Computed values

[r2SCAN] tetragonal intermetallic CoRhAl2 in #123: partial DOS of Co 3d states at E_F per eV and Co atom = 0.25, partial DOS of Rh 4d states at E_F per eV and Rh atom = 0.16, partial DOS of Al 3p states at E_F per eV and Al atom = 0.10
[r2SCAN] MnNi3Cu in C2: partial DOS of Mn 3d states at E_F per eV and Mn atom = 0.30, partial DOS of Ni 3d states at E_F per eV and Ni atom = 1.01, partial DOS of Cu 3d states at E_F per eV and Cu atom = 0.15
[r2SCAN] monoclinic CuBSe2 in #12: partial DOS of Cu 3d states at E_F per eV and Cu atom = 0.17, partial DOS of B 2p states at E_F per eV and B atom = 0.018, partial DOS of Se 4p states at E_F per eV and Se atom = 0.20
[r2SCAN] rhombohedral intermetallic Sc4Pd2PtAg in #166: partial DOS of Sc 3d states at E_F per eV and Sc atom = 0.62, partial DOS of Pd 4d states at E_F per eV and Pd atom = 0.20, partial DOS of Pt 5d states at E_F per eV and Pt atom = 0.16, partial DOS of Ag 4d states at E_F per eV and Ag atom = 0.051